LaFe₄Sn₆ (space group I4̄2m, #121) was studied in r2SCAN meta-GGA, where its La 5d projected DOS at the Fermi level (states/eV per La atom) equals 0.37, its La 4f projected DOS at the Fermi level (states/eV per La atom) equals 0.11, its Fe 3d projected DOS at the Fermi level (states/eV per Fe atom) equals 0.46, its Sn 5s projected DOS at the Fermi level (states/eV per Sn atom) equals 0.046 and its Sn 5p projected DOS at the Fermi level (states/eV per Sn atom) equals 0.26.
Within r2SCAN meta-GGA, Na3Li4Sn2 (space group P-3m1) is found to have a Sn 5s projected DOS at the Fermi level (states/eV per Sn atom) of 0.013 and a Sn 5p projected DOS at the Fermi level (states/eV per Sn atom) of 1.08.
Ca₂Au₂In₃ (space group C2/m, #12) was studied in r2SCAN meta-GGA, where its Ca 3d projected DOS at the Fermi level (states/eV per Ca atom) equals 0.46, its Au 5d projected DOS at the Fermi level (states/eV per Au atom) equals 0.093, its In 5s projected DOS at the Fermi level (states/eV per In atom) equals 0.072 and its In 5p projected DOS at the Fermi level (states/eV per In atom) equals 0.53.
Within r2SCAN meta-GGA, SrNi₂Al₅ (space group Immm, #71) is found to have a Sr 4d projected DOS at the Fermi level (states/eV per Sr atom) of 0.28, a Ni 3d projected DOS at the Fermi level (states/eV per Ni atom) of 0.30 and an Al 3p projected DOS at the Fermi level (states/eV per Al atom) of 0.25.
Within r2SCAN meta-GGA, Ba4Bi3MgO12 (space group Im-3m) is found to have a Ba 5d projected DOS at the Fermi level (states/eV per Ba atom) of 0.002, a Bi 6s projected DOS at the Fermi level (states/eV per Bi atom) of 0.15, a Bi 6p projected DOS at the Fermi level (states/eV per Bi atom) of 0.016 and an O 2p projected DOS at the Fermi level (states/eV per O atom) of 0.087.
Ce₂Ru₂In₃ (space group Pnma, #62) was studied in r2SCAN meta-GGA, where its Ce 5d projected DOS at the Fermi level (states/eV per Ce atom) equals 0.37, its Ce 4f projected DOS at the Fermi level (states/eV per Ce atom) equals 0.36, its Ru 4d projected DOS at the Fermi level (states/eV per Ru atom) equals 0.39, its In 5s projected DOS at the Fermi level (states/eV per In atom) equals 0.027 and its In 5p projected DOS at the Fermi level (states/eV per In atom) equals 0.28.
Within r2SCAN meta-GGA, SmCuSn (space group P63mc) is found to have a Sm 5d projected DOS at the Fermi level (states/eV per Sm atom) of 0.24, a Cu 3d projected DOS at the Fermi level (states/eV per Cu atom) of 0.038, a Sn 5s projected DOS at the Fermi level (states/eV per Sn atom) of 0.002 and a Sn 5p projected DOS at the Fermi level (states/eV per Sn atom) of 0.074.
Within r2SCAN meta-GGA, LaMgGa₃ (space group Cmcm, #63) is found to have a La 5d projected DOS at the Fermi level (states/eV per La atom) of 0.86, a La 4f projected DOS at the Fermi level (states/eV per La atom) of 0.072, a Ga 4s projected DOS at the Fermi level (states/eV per Ga atom) of 0.028 and a Ga 4p projected DOS at the Fermi level (states/eV per Ga atom) of 0.37.
AcMgZn₂In (space group I4̄m2, #119) was studied in r2SCAN meta-GGA, where its Ac 6d projected DOS at the Fermi level (states/eV per Ac atom) equals 1.23, its Ac 5f projected DOS at the Fermi level (states/eV per Ac atom) equals 0.12, its Zn 3d projected DOS at the Fermi level (states/eV per Zn atom) equals 0.013, its In 5s projected DOS at the Fermi level (states/eV per In atom) equals 0.018 and its In 5p projected DOS at the Fermi level (states/eV per In atom) equals 0.38.
Within r2SCAN meta-GGA, La₂YAu₃ (space group Cmmm, #65) is found to have a La 5d projected DOS at the Fermi level (states/eV per La atom) of 1.02, a La 4f projected DOS at the Fermi level (states/eV per La atom) of 0.14, an Y 4d projected DOS at the Fermi level (states/eV per Y atom) of 0.70 and an Au 5d projected DOS at the Fermi level (states/eV per Au atom) of 0.095.
Within r2SCAN meta-GGA, MgCoSb (space group R3̄m, #166) is found to have a Co 3d projected DOS at the Fermi level (states/eV per Co atom) of 0.96, a Sb 5s projected DOS at the Fermi level (states/eV per Sb atom) of 0.027 and a Sb 5p projected DOS at the Fermi level (states/eV per Sb atom) of 0.30.
Sc2CoNi (space group P4/mmm) was studied in r2SCAN meta-GGA, where its Sc 3d projected DOS at the Fermi level (states/eV per Sc atom) equals 0.36, its Co 3d projected DOS at the Fermi level (states/eV per Co atom) equals 0.12 and its Ni 3d projected DOS at the Fermi level (states/eV per Ni atom) equals 0.24.
Ta2PdS5 (space group Cmcm) was studied in r2SCAN+rVV10, where its Pd 4d projected DOS at the Fermi level (states/eV per Pd atom) equals 0.063, its Ta 5d projected DOS at the Fermi level (states/eV per Ta atom) equals 0.091 and its S 3p projected DOS at the Fermi level (states/eV per S atom) equals 0.024.
Within r2SCAN meta-GGA, Ba3MgAg3 (space group C2/m) is found to have a Ba 5d projected DOS at the Fermi level (states/eV per Ba atom) of 0.94 and an Ag 4d projected DOS at the Fermi level (states/eV per Ag atom) of 0.026.
LaCo4Cu (space group P-6m2) was studied in r2SCAN meta-GGA, where its La 5d projected DOS at the Fermi level (states/eV per La atom) equals 0.55, its La 4f projected DOS at the Fermi level (states/eV per La atom) equals 0.071, its Co 3d projected DOS at the Fermi level (states/eV per Co atom) equals 0.75 and its Cu 3d projected DOS at the Fermi level (states/eV per Cu atom) equals 0.096.
Mg₂CuZn (space group P4/mmm, #123) was studied in r2SCAN meta-GGA, where its Cu 3d projected DOS at the Fermi level (states/eV per Cu atom) equals 0.049 and its Zn 3d projected DOS at the Fermi level (states/eV per Zn atom) equals 0.004.
Within r2SCAN meta-GGA, Pd₆AgZn (space group P4/mmm, #123) is found to have a Pd 4d projected DOS at the Fermi level (states/eV per Pd atom) of 1.20, an Ag 4d projected DOS at the Fermi level (states/eV per Ag atom) of 0.098 and a Zn 3d projected DOS at the Fermi level (states/eV per Zn atom) of 0.007.
KCdZnF6 (space group P312) was studied in r2SCAN meta-GGA, where its Cd 4d projected DOS at the Fermi level (states/eV per Cd atom) equals 0.26, its Zn 3d projected DOS at the Fermi level (states/eV per Zn atom) equals 1.31 and its F 2p projected DOS at the Fermi level (states/eV per F atom) equals 0.72.
Within r2SCAN meta-GGA, Zr₃Ti (space group P6₃/mmc, #194) is found to have a Zr 4d projected DOS at the Fermi level (states/eV per Zr atom) of 0.63 and a Ti 3d projected DOS at the Fermi level (states/eV per Ti atom) of 1.06.
Bi₂AmO₄Br (space group P4/mmm, #123) was studied in r2SCAN meta-GGA, where its Bi 6s projected DOS at the Fermi level (states/eV per Bi atom) equals 0.001, its Bi 6p projected DOS at the Fermi level (states/eV per Bi atom) equals 0.002, its Am 6d projected DOS at the Fermi level (states/eV per Am atom) equals 0.001, its Am 5f projected DOS at the Fermi level (states/eV per Am atom) equals 0.64, its O 2p projected DOS at the Fermi level (states/eV per O atom) equals 0.014 and its Br 4p projected DOS at the Fermi level (states/eV per Br atom) equals 0.001.
Ag5Au4Sn (space group C2/m) was studied in r2SCAN meta-GGA, where its Ag 4d projected DOS at the Fermi level (states/eV per Ag atom) equals 0.044, its Au 5d projected DOS at the Fermi level (states/eV per Au atom) equals 0.087, its Sn 5s projected DOS at the Fermi level (states/eV per Sn atom) equals 0.12 and its Sn 5p projected DOS at the Fermi level (states/eV per Sn atom) equals 0.49.
Within r2SCAN+rVV10, Ti₃Te₄ (space group P6₃/m, #176) is found to have a Ti 3d projected DOS at the Fermi level (states/eV per Ti atom) of 0.85, a Te 5s projected DOS at the Fermi level (states/eV per Te atom) of 0.003 and a Te 5p projected DOS at the Fermi level (states/eV per Te atom) of 0.064.
Within r2SCAN meta-GGA, La4Rh3Zn (space group Pmm2) is found to have a La 5d projected DOS at the Fermi level (states/eV per La atom) of 0.80, a La 4f projected DOS at the Fermi level (states/eV per La atom) of 0.074, a Rh 4d projected DOS at the Fermi level (states/eV per Rh atom) of 0.21 and a Zn 3d projected DOS at the Fermi level (states/eV per Zn atom) of 0.013.
Ca₄HfNb₃N₈ (space group R3̄m, #166) was studied in r2SCAN meta-GGA, where its Ca 3d projected DOS at the Fermi level (states/eV per Ca atom) equals 0.15, its Hf 5d projected DOS at the Fermi level (states/eV per Hf atom) equals 0.25, its Nb 4d projected DOS at the Fermi level (states/eV per Nb atom) equals 0.89 and its N 2p projected DOS at the Fermi level (states/eV per N atom) equals 0.13.
Within r2SCAN meta-GGA, Ba₂Pd₄GaSb₃ (space group P4̄m2, #115) is found to have a Ba 5d projected DOS at the Fermi level (states/eV per Ba atom) of 0.54, a Pd 4d projected DOS at the Fermi level (states/eV per Pd atom) of 0.34, a Ga 4s projected DOS at the Fermi level (states/eV per Ga atom) of 0.15, a Ga 4p projected DOS at the Fermi level (states/eV per Ga atom) of 0.71, a Sb 5s projected DOS at the Fermi level (states/eV per Sb atom) of 0.046 and a Sb 5p projected DOS at the Fermi level (states/eV per Sb atom) of 0.60.
Within r2SCAN meta-GGA, UIrGe2 (space group Immm) is found to have a U 6d projected DOS at the Fermi level (states/eV per U atom) of 0.33, a U 5f projected DOS at the Fermi level (states/eV per U atom) of 1.30, an Ir 5d projected DOS at the Fermi level (states/eV per Ir atom) of 0.32, a Ge 4s projected DOS at the Fermi level (states/eV per Ge atom) of 0.020 and a Ge 4p projected DOS at the Fermi level (states/eV per Ge atom) of 0.17.
Within r2SCAN+rVV10, PdPtSe4 (space group P2/m) is found to have a Pd 4d projected DOS at the Fermi level (states/eV per Pd atom) of 0.35, a Pt 5d projected DOS at the Fermi level (states/eV per Pt atom) of 0.18 and a Se 4p projected DOS at the Fermi level (states/eV per Se atom) of 0.30.
Within r2SCAN meta-GGA, Mn₂NiZn₉ (space group P1̄, #2) is found to have a Mn 3d projected DOS at the Fermi level (states/eV per Mn atom) of 0.52, a Ni 3d projected DOS at the Fermi level (states/eV per Ni atom) of 0.41 and a Zn 3d projected DOS at the Fermi level (states/eV per Zn atom) of 0.007.
ScMgZnGa (space group F4̄3m, #216) was studied in r2SCAN meta-GGA, where its Sc 3d projected DOS at the Fermi level (states/eV per Sc atom) equals 0.56, its Zn 3d projected DOS at the Fermi level (states/eV per Zn atom) equals 0.005, its Ga 4s projected DOS at the Fermi level (states/eV per Ga atom) equals 0.031 and its Ga 4p projected DOS at the Fermi level (states/eV per Ga atom) equals 0.14.
Hf₂AgAu (space group Pmma, #51) was studied in r2SCAN meta-GGA, where its Hf 5d projected DOS at the Fermi level (states/eV per Hf atom) equals 0.57, its Ag 4d projected DOS at the Fermi level (states/eV per Ag atom) equals 0.028 and its Au 5d projected DOS at the Fermi level (states/eV per Au atom) equals 0.039.
Hg₂SnGeAs₄ (space group I4̄, #82) was studied in r2SCAN+rVV10, where its Hg 5d projected DOS at the Fermi level (states/eV per Hg atom) equals 0.001, its Sn 5s projected DOS at the Fermi level (states/eV per Sn atom) equals 0.00, its Sn 5p projected DOS at the Fermi level (states/eV per Sn atom) equals 0.001, its Ge 4s projected DOS at the Fermi level (states/eV per Ge atom) equals 0.00, its Ge 4p projected DOS at the Fermi level (states/eV per Ge atom) equals 0.00 and its As 4s projected DOS at the Fermi level (states/eV per As atom) equals 0.00.
La₂Pt₂Au (space group P4/mbm, #127) was studied in r2SCAN meta-GGA, where its La 5d projected DOS at the Fermi level (states/eV per La atom) equals 1.03, its La 4f projected DOS at the Fermi level (states/eV per La atom) equals 0.092, its Pt 5d projected DOS at the Fermi level (states/eV per Pt atom) equals 0.14 and its Au 5d projected DOS at the Fermi level (states/eV per Au atom) equals 0.051.